Calculated properties

## KTl3U2Te6 (space group C2/m)
r²SCAN+rVV10 results
effective mass of holes in the b direction: 0.90 m0
hole effective mass m$_{h}$* at 3° from [001]: 4.6 m0
m* of holes at 3° from the normal to (100): 37 m0

## chalcopyrite ZnGeP$_{2}$ (space group I$\bar{4}$2d)
r2SCAN results
formation energy from the elements: -0.29 eV atom⁻¹
experiment: formation enthalpy = -96.7 kJ/mol

## AgHg$_{2}$AlS$_{4}$ (space group I$\bar{4}$2m)
r²SCAN+SOC results
remark: The undoped crystal's own electrons and holes change the coefficient by 10 μV/K or more up to 10¹⁹ per cm³ at 900 K, and the second set's often at heavier doping and lower temperature too. Those values, of which some even have their sign reversed, hang on the gap, and on giving electrons and holes the same relaxation time. r2SCAN usually makes a gap too narrow. HSE06 gives these bands a gap of 1.55 eV
Seebeck coefficient at zero doping and T = 600 K: -548 uV/K
Seebeck coefficient at zero doping and T = 900 K: -359 uV/K

## KAg$_{2}$FeV$_{2}$O$_{8}$ (space group P$\bar{3}$)
r²SCAN+U results
bulk modulus B$_{0}$: 91 GPa

## EuBe$_{2}$P$_{2}$ (space group P$\bar{3}$m1)
r2SCAN results
reflectivity at 450 nm: 31 %
reflectivity at 550 nm: 35 %
reflectivity at 633 nm: 30 %
reflectivity at 650 nm: 29 %

## CaBi$_{2}$HfO$_{6}$ (space group R3), antisite bismuth on the calcium sublattice (BiCa), in the growth environment that most promotes this defect
r²SCAN with HSE06 band edges results
remark: further charges may be stable
defect formation energy ΔH$_{D}$,q (q = +1, E$_{F}$ = E$_{V}$): -1.97 eV

## Y$_{3}$CoAlS$_{7}$ (10$\bar{1}$0) surface (space group P6$_{3}$), half a plane of Co termination above S, S, S, Y, Y, S, AlS, Y, S, S, S, S, Y, AlS, S, Y, Y, S, S, S and 2 Co
r2SCAN results
E$_{SS}$ − E$_{V}$ (filled surface states): 0.32 eV
direction-averaged surface stress (tensile positive): -0.4 N/m

## MnSn$_{2}$SbO$_{8}$ (space group Cmmm)
r²SCAN+U results
Néel temperature: 12 K
T$_{MFA}$: 26 K
Weiss temperature θ$_{W}$: -29 K

## Mn$_{2}$(BO$_{3}$)F (space group Pnma)
r²SCAN+U results
shortest B–O bond length: 1.37 angstrom
shortest Mn–O bond length: 2.11 angstrom
shortest Mn–F bond length: 2.18 angstrom

## NbFe$_{4}$Al (space group F$\bar{4}$3m)
r2SCAN results
dip position in the reflection spectrum: 400 nm
reflectance at the dip: 52 %

## Y$_{2}$Mg$_{3}$Cu$_{2}$ (space group C2/m)
r2SCAN results
bulk modulus B$_{0}$: 56 GPa

## CaPd$_{3}$F$_{9}$ (space group Cc)
r2SCAN results
volume: 14.3 Å^3/atom

## C$_{4}$H$_{13}$N$_{3}$NiO$_{6}$V$_{2}$ (space group P$\bar{1}$)
r²SCAN+rVV10 results
elastic stiffness C24: 1.9 GPa
elastic stiffness C25: 1.6 GPa
elastic stiffness C26: 10.5 GPa
elastic stiffness C34: -2.3 GPa
elastic stiffness C35: -0.6 GPa
elastic stiffness C36: 1.6 GPa

## MgCdTeSe (space group R3m)
r2SCAN results
n$_{o}$: 2.408
refractive index for light polarized along the c axis: 2.374

## YPt2Si2 (space group I4/mmm)
LDA results
formation energy from the elements: -1.09 eV atom⁻¹

## Pr$_{5}$B$_{2}$C$_{5}$ (101) surface (space group P4/ncc), C termination above 2 Pr
r2SCAN results
direction-averaged surface stress (tensile positive): 0.1 N/m

## Pb$_{2}$OClF (010)/CaZn$_{2}$As$_{2}$ (10$\bar{1}$1) heterostructure
r²SCAN+rVV10 with HSE06 band edges results
VBM of the film relative to the substrate: -3.42 eV
CBM of the film relative to the substrate: -1.29 eV

## AlInP$_{2}$ (100) [zincblende (110)]/Na$_{2}$Se (110) heterostructure
r²SCAN+rVV10 with HSE06 band edges results
VBM of the film relative to the substrate: 1.23 eV
CBM of the film relative to the substrate: 0.472 eV

## MgZrFe$_{4}$ (space group F$\bar{4}$3m)
EAM (force field) results
min. optical phonon freq. at Γ (imag. as negative): 160.1 cm^-1

## In$_{2}$Ti$_{2}$O$_{7}$ (space group C2/m), indium vacancy (VIn)
r²SCAN with HSE06 band edges results
ε(3+/2+) − E$_{v}$: 0.09 eV
E$_{c}$ − ε(3+/2+): 4.77 eV
ε(2+/+) − E$_{v}$: 1.20 eV
E$_{c}$ − ε(2+/+): 3.66 eV
ε(+/0) − E$_{v}$: 1.66 eV
E$_{c}$ − ε(+/0): 3.20 eV

## PdAgAuAl (space group P4mm)
r2SCAN results
G-modulus: 37.7 GPa
modulus of elasticity: 104 GPa
Poisson ratio (ν): 0.37
density: 11.5 g/cm³
incompressibility K: 137 GPa
universal anisotropy: 1.1

## L12 VCo$_{3}$
r2SCAN results
mean local plus induced spin moment per V atom: 1.19 μB
mean local plus induced spin moment per Co atom: 1.01 μB

## Tl$_{2}$PbCrCl$_{6}$ (space group P$\bar{1}$)
r²SCAN+U+rVV10 results
m$_{e}$* along a: 2.5 m0
electron effective mass at 6° from the b axis: 12 m0

## Zn$_{2}$ZrGe$_{2}$ (space group Cmcm)
PBEsol results
DOS within ~0.2 eV of E$_{F}$: 0.296 states/eV per atom